At the HSE06 with spin–orbit coupling level, electron transport in Ba₃CrO₆ (Cmc2₁) (remark: The electrons are so heavy that they may hop rather than move in bands, which the calculation assumes) shows a S (900 K, doping 1e+18 cm⁻³) of -819 μV/K, a S (900 K, doping 1e+19 cm⁻³) of -628 μV/K, a S (900 K, doping 1e+20 cm⁻³) of -429 μV/K and a S (900 K, doping 1e+21 cm⁻³) of -228 μV/K.

According to HSEsol, Ti₂NiAu (P4mm) (+2.4% biaxial strain in (100), no Poisson relaxation) has a theoretical energy gap of 0.00 eV.